Calculated properties

Task: estimate the r²SCAN result for tetragonal Mg-Ag-In compound Mg₃Ag₄In in P4/mmm.
Answer: Ag 4d partial density of states at the Fermi level per eV per Ag atom 0.028, In 5s partial density of states at the Fermi level per eV per In atom 0.061 and In 5p partial density of states at the Fermi level per eV per In atom 0.49